First-principles data

Fe3Tl2S4 (Ibam) was studied in DFT-r2SCAN, where its energy offset ΔE to the next same-spin valence band equals 0.04 eV.

SnMn2Cl6 (P-31m) was studied in r²SCAN+U+rVV10, where its energy offset ΔE to the next same-spin valence band equals 0.36 eV.

MnNa2GeSe4 (I-4) was studied in r²SCAN+rVV10, where its energy offset ΔE to the next same-spin valence band equals 0.46 eV.

Within r²SCAN+U, MoTaFeO6 (P4_2nm) is found to have an energy offset ΔE to the next same-spin valence band of 0.00 eV.

Zr3MnRb2S8 (R3m) was studied in r²SCAN+rVV10, where its energy offset ΔE to the next same-spin valence band equals 0.18 eV.

NpBi2Cs2S6 (C2/m) was studied in r²SCAN+rVV10, where its energy offset ΔE to the next same-spin valence band equals 0.07 eV.

OsAlBaO6 (P312) was studied in DFT-r2SCAN, where its energy offset ΔE to the next same-spin valence band equals 1.45 eV.

Within r²SCAN+rVV10, K5EuTaP4 (Cc) is found to have an energy offset ΔE to the next same-spin valence band of 0.00 eV and an energy distance to the opposite-spin VBM of 1.18 eV.

Within DFT-r2SCAN, NpPaLi2N4 (I-4m2) is found to have an energy offset ΔE to the next same-spin valence band of 0.24 eV.

Within r²SCAN+rVV10, C11H12CuMoN2O9P2 (P-1) is found to have an energy offset ΔE to the next same-spin valence band of 0.00 eV and an energy distance to the opposite-spin VBM of 0.31 eV.

NpBa2K3S6 (C2/m) was studied in r²SCAN+rVV10, where its energy offset ΔE to the next same-spin valence band equals 0.23 eV.

Within r²SCAN+U, MnNa2O2 (C2/c) is found to have an energy offset ΔE to the next same-spin valence band of 0.00 eV.